Simulation summary

PET-MAD-S 1.6 (machine-learned potential) predicts that In3LiSb2Te2 in P-4m2, no. 115 has a bulk elastic modulus of 32 GPa. HSE06 with spin–orbit coupling gives conduction electrons in NiPt2Ge in Fmmm, no. 69 a thermopower S with 1e+18 carriers/cm³ at room temperature of 20 μV K⁻¹, a thermopower S with 1e+19 carriers/cm³ at room temperature of 19 μV K⁻¹, a thermopower S with 1e+20 carriers/cm³ at room temperature of 14 μV K⁻¹ and a thermopower S with 1e+21 carriers/cm³ at room temperature of -17 μV K⁻¹. HSE06 predicts that a defect pair of a Si vacancy and Li in an interstitial position in alpha-quartz SiO2 in P3_221, no. 154 (remark: the host may rearrange around v_Si–Li_i(-1)) has a total magnetic moment in charge state -1 of 0 Bohr magnetons. r²SCAN with HSE06 band edges gives C vacancy in Al4C2SeS in I-4 (site 2a at 0 0 0) (remark: further charges may be stable) a no-phonon line energy for hole trapping by the defect in charge state +1 of 1.20 eV, a relaxation energy E_rel (hole capture, initial charge +1) of 0.48 eV, an average phonon energy for hole capture in charge state +1 of 39 meV, a HR factor S, lower limit (h⁺ capture, charge state +1) of 12.3, a classical NMP hole-capture barrier (initial charge state +1) of 0.27 eV and an emission peak energy for radiative hole capture in charge state +1 of 0.72 eV. HSE06 gives interstitial H in Ba2SeS in R-3m a (-1/+1) transition level above the valence band of 1.92 eV and a (-1/+1) transition level below the conduction band of 0.98 eV. r2SCAN predicts that Tb(CH3ON)2(HCO2)3 in C2 has an electron density-of-states effective mass of 10 m0, an effective conduction band density of states (300 K) of 8.3e+20 per cm³, a gap to the next-higher conduction band of 0.06 eV, a hole effective mass of 5.7 m0, a m_dh* of 5.8 m0 and an effective density of states in the valence band at room temperature of 3.5e+20 per cm³. r²SCAN+U predicts that RuMnLaCaO6 in Pc, no. 7 has a magnetic moment per atom of 0.20 Bohr magnetons per atom. HSE06 predicts that ludwigite-type Ni2MnO5B has a highest Mn on-site moment magnitude within atom-centered spheres of 3.37 Bohr magnetons and a highest Ni on-site moment magnitude within atom-centered spheres of 1.72 Bohr magnetons. r2SCAN predicts that Zn6ScY in P4/mmm, no. 123 has an elastic shear modulus of 37.7 GPa, a Young's modulus E of 98.4 GPa, a transverse contraction ratio of 0.30, a mass per unit volume of 6.55 g/cm3, a bulk modulus B of 83.5 GPa and a universal elastic anisotropy index of 0.36. PBEsol gives RhNaCs2Cl6 in Fm-3m, no. 225 an electron effective mass of 0.70 m0. r2SCAN predicts that Y2Zn7Ga in P-4m2 has a bulk elastic modulus of 86 GPa. r²SCAN with HSE06 band edges gives interstitial Al in AlN an unpaired electron count at charge +3 of 0.00, an unpaired electron count at charge +2 of 1, an unpaired electron count at charge +1 of 0.00, an unpaired electron count at charge 0 of 1, an unpaired electron count at charge -1 of 0.00 and an unpaired electron count at charge -2 of 1. r²SCAN+U predicts that Ba7FeB6O18 in R-3, no. 148 has a magnetic moment at the Fe site of 4.02 Bohr magnetons. r²SCAN with HSE06 band edges gives Mg substituting for Al in Al2Ag2TeS3 in C2, no. 5 (remark: further charges may be stable) an unpaired electron count at charge 0 of 1 and an unpaired electron count at charge -1 of 0.00. PBEsol predicts that Ir2Fe5CrN2 in I4/mmm, no. 139 (remark: doubtful: two programs disagree under PBEsol) has a density of states N(E) averaged over approximately E_F ± 0.4 eV of 1.004 states/eV per atom. r2SCAN gives CrTiAs2 in P-3m1, no. 164 an average volume of titanium atoms by Bader partitioning of 10.4 Å³, an average volume of chromium atoms by Bader partitioning of 11.0 Å³ and an average volume of arsenic atoms by Bader partitioning of 23.4 Å³. r2SCAN gives epsilon-Al8Fe5 (remark: without LO-TO splitting) a top zone-centre optical mode of 428 cm^-1. SevenNet-l3i5 (machine-learned potential) gives ScBiIn2O6 in P-6m2 an elastic stiffness coefficient c44 of 56.45 GPa, a Poisson's ratio (Voigt–Reuss–Hill average) of 0.356, a polycrystalline longitudinal sound velocity of 5.420 km/s, a transverse sound velocity v_t of the polycrystalline aggregate of 2.561 km/s and a θ_D from elastic constants of 351.9 K. r²SCAN+rVV10 gives Ti8SrS16 in P-3m1, no. 164 a wavelength of the dip in reflectivity of 400 nm and a reflectivity at the bottom of the spectral dip of 21 %. Eliashberg theory (on r²SCAN's linear response, with PBEsol's spin-orbit correction) predicts that YAuIn2 in I4/mmm has a Sommerfeld constant from r2SCAN with any spin-orbit coupling correction included of 4.05 mJ/(mol K²), a superconducting transition temperature from anisotropic Eliashberg theory in r2SCAN, including any correction for spin-orbit coupling of 0.3 K, a λ of 0.42, a superconducting T_c within the isotropic approximation to Eliashberg theory of 0.2 K, an intrinsic London penetration depth from r²SCAN, with any correction for spin-orbit coupling of 48 nm and a clean-limit coherence length (r2SCAN, with any SOC correction) of 3468 nm. r²SCAN+rVV10 gives PdSr in Fm-3m, no. 225 a bulk elastic modulus of 39 GPa. r2SCAN predicts that PdTaSi in Pnma, no. 62 has an elastic shear modulus of 89.4 GPa, a Young's modulus E of 236 GPa, a transverse contraction ratio of 0.32, a mass per unit volume of 11.7 g/cm3, a bulk modulus B of 220 GPa and a universal elastic anisotropy index of 0.53. r²SCAN+rVV10 gives Ba5OSe4 in I4, no. 79 a vibrational Helmholtz free energy at 50 K of 18 meV/atom, a vibrational Helmholtz free energy at 100 K of 11 meV/atom, a vibrational Helmholtz free energy at 200 K of -18 meV/atom, a vibrational Helmholtz free energy at 298 K of -60 meV/atom, a vibrational Helmholtz free energy at 600 K of -230 meV/atom and a vibrational Helmholtz free energy at 1000 K of -516 meV/atom. r2SCAN gives the (110) surface of BaPdGe in P213 (remark: on (110), next to Ba and Pd) a r2SCAN dissociative adsorption energy of H2 (adjacent fragments) of -0.60 eV. r2SCAN gives NiCo2B2 in C2/m, no. 12 an elastic shear modulus of 127 GPa and a Young's modulus E of 327 GPa. r²SCAN+U+rVV10 gives CeCo2Br8 in C2/c a minimum Co–Br interatomic distance of 2.31 Å and a minimum Ce–Br interatomic distance of 2.80 Å. r²SCAN+rVV10 predicts that Cu2MgGeTe4 in I-42m has a specific heat capacity at constant volume c_V (T = 298 K) of 0.260 kJ/(kg K). r²SCAN+rVV10 with HSE06 band edges gives Pmmn Cu3Sn(001) on Fm-3m BaO(100) (remark: this method failed a lab check: a barrier's change between two metals on one substrate) a Φ_Bn of 1.15 eV and a Φ_Bp of 2.08 eV. DD-RSH-CAM gives Br substituting for Se in Cu2AgPSe4 in I-42m, no. 121 (remark: further charges may be stable) a (-1/0) acceptor level above the valence band of 0.77 eV and a (-1/0) acceptor level below the conduction band of 0.79 eV. r²SCAN+rVV10 predicts that K(110) on top of Al(110), coincidence cell 3 has an interfacial work of separation of 0.815 J m⁻², a minimum interfacial distance of 3.40 Å and a V_CPD of -1.82 eV. HSE06 predicts that HgCsBrI2 in P2_1/m, no. 11 has a lattice parameter a of 8.346 Å, a b of 6.926 Å, a c lattice constant of 9.190 Å, a mass per unit volume of 4.332 g/cm3, a mean distance to the closest neighbouring atom of 2.875 Å and an angle β between the conventional lattice vectors a and c of 105.6 degrees. r2SCAN gives Ag3RhLa4 in Pmm2, no. 25 ((100)-plane biaxial strain: -2.25%, cell clamped out of plane) a density of states N(E) averaged over approximately E_F ± 0.2 eV of 0.825 states/eV per atom, an E(ε) − E(0) of 12.08 meV/atom and a mean in-plane stress σ_∥ (positive = tensile) of -3.276 GPa.